Calculated properties

Q: What does PET-OMAD-S (machine-learned potential) give for Nb3V3Ru2 in C2/m (2 + 2 superlattice)?
A: The bulk modulus is 204 GPa.

Task: estimate the r2SCAN+U+rVV10 shifted to the HSE06 gap result for NaTl<sub>2</sub>TiCl<sub>6</sub> in P-1.
Answer: onset of direct absorption at 1 per μm 4.24 eV, theoretical onset above band gap 1.61 eV, onset of direct absorption at 10 per μm 4.77 eV, direct absorption at 589 nm 0.00 per μm and efficiency of an ideal solar cell 0.5 μm thick by direct absorption 0.8 %

Q: What does DFT-r2SCAN give for Ti<sub>4</sub>Co<sub>5</sub>Al in P4/mmm?
A: The net magnetic moment is 0.39 μB/atom.

Q: What does HSE06+D3(BJ) give for 1T-VSe2 in P-3m1 (-1% uniaxial strain along [0001])?
A: The net magnetic moment is 0.34 μB/atom.

Task: estimate the DFT-PBEsol result for CsKNaP in P-3m1 (remark: doubtful: it relaxed to a cell whose proportions differ from the given one's by over 8%).
Answer: bulk modulus 10 GPa

Task: estimate the DFT-r2SCAN result for ScNiAl<sub>3</sub> in Pnma.
Answer: field gradient Vzz (Sc) 2.16 ×10²¹ V/m², field gradient's asymmetry (Sc) 0.46, quadrupole coupling size (Sc) 11.5 MHz, highest NQR line (Sc) 2.41 MHz, field gradient Vzz (Ni) 2.25 ×10²¹ V/m² and field gradient's asymmetry (Ni) 0.22

Task: estimate the HISS result for BaSrAgBi in F-43m (+4.5% (111) biaxial strain).
Answer: theoretical smallest direct gap 0.437 eV, energy relative to the unstrained cell 23.34 meV/atom and mean in-plane stress, positive in tension 2.191 GPa

Task: estimate the DFT-r2SCAN result for AgGaAl in C2/m.
Answer: nearest neighbours (Ga–Al) 2.69 Å and nearest neighbours (Ag–Ga) 2.70 Å

Task: estimate the r2SCAN+rVV10 result for a film of C2/m As<sub>2</sub>Te<sub>3</sub> (001) on P6<sub>3</sub>/mmc GaS (0001).
Answer: work of separation 0.21 J/m², shortest distance across 3.36 Å and interface dipole 0.09 eV

Task: estimate the r2SCAN with the coupling to phonons result for YRh<sub>4</sub>Cd in F-43m (spin-orbit: if heavy).
Answer: Sommerfeld coefficient γ in r2SCAN, with any correction for spin-orbit coupling 15.75 mJ/(mol K²)

Task: estimate the DFT (LDA) result for CdTe in P-3m1.
Answer: theoretical band gap 0.65 eV
When CdTe (zinc blende, F-43m) is measured, the band gap is 1.5 eV.

Task: estimate the DFT-r2SCAN result for Hf<sub>7</sub>ZrO<sub>16</sub> in P-1.
Answer: rms displacement along one axis at 298 K (Hf) 0.052 Å, rms displacement along one axis at 298 K (Zr) 0.053 Å and rms displacement along one axis at 298 K (O) 0.070 Å

Q: What does r2SCAN+rVV10 give for C<sub>14</sub>H<sub>16</sub>N<sub>2</sub>S<sub>2</sub> in P2<sub>1</sub>/c?
A: The formation energy is 0.00 eV/atom.

Q: What does DFT-r2SCAN give for La<sub>3</sub>Ir<sub>2</sub>Sn<sub>4</sub> in C2/m?
A: The plasma frequency is 2.54 eV, the rms Fermi velocity is 3.55 ×10⁵ m/s, the resistivity times mean free path is 29.5 ×10⁻¹⁶ Ω m², the lowest plasma frequency is 1.85 eV, the highest plasma frequency is 2.95 eV and the resistivity times mean free path along best axis is 22.1 ×10⁻¹⁶ Ω m².

Q: What does DFT-PBEsol give for Ti2ZrVGe2 in P-4m2 (-1% biaxial strain in the (001) plane)?
A: The lowest optical phonon at the zone centre (negative if imaginary) is 110.7 cm⁻¹.

Q: What does DFT-r2SCAN give for Sc<sub>6</sub>As<sub>2</sub>Te<sub>3</sub>Se in C2/m?
A: The resistivity times mean free path along worst axis is 42.6 ×10⁻¹⁶ Ω m².

Q: What does r2SCAN+U give for Sr<sub>6</sub>Co<sub>2</sub>RuO<sub>12</sub> in C2/m?
A: The site moments (Co) is 1.72 μB and the site moments (Ru) is 1.48 μB.

Task: estimate the r2SCAN+rVV10 result for a film of R3m InSe (0001) on P6<sub>3</sub>/mmc BaAgP (0001).
Answer: work of separation 0.48 J/m², shortest distance across 3.21 Å and interface dipole 2.41 eV

Q: What does DFT-PBEsol give for Co2NiGa in P4/mmm (spins up-up-down-down)?
A: The net magnetic moment is 0.00 μB/atom.

Q: What does SevenNet-l3i5 (machine-learned potential) give for MnCoP<sub>4</sub> in P2/m?
A: The volume is 13.1 Å³/atom.

Q: What does r2SCAN+rVV10 give for Fr<sub>2</sub>ZrAg<sub>2</sub>Po<sub>4</sub> in C222?
A: The energy above hull is 0.0 meV/atom, the density is 7.49 g/cm³ and the formation energy with spin-orbit coupling is -0.625 eV/atom.

Q: What does DFT-r2SCAN give for BaGaAlO<sub>4</sub> in C2?
A: The mean Bader charge (Ba) is 1.64 e, the mean Bader charge (Ga) is 1.92 e, the mean Bader charge (Al) is 2.56 e and the mean Bader charge (O) is -1.53 e.

Task: estimate the DFT-HSE06 result for C<sub>4</sub>H<sub>16</sub>N<sub>2</sub>O<sub>8</sub>S<sub>2</sub>Zn in C2/m.
Answer: theoretical band gap 6.83 eV

Task: estimate the r2SCAN+rVV10 result for Fr3IF2 in Immm.
Answer: mean Bader basin volume (Fr) 43.1 Å³, mean Bader basin volume (I) 61.9 Å³ and mean Bader basin volume (F) 18.9 Å³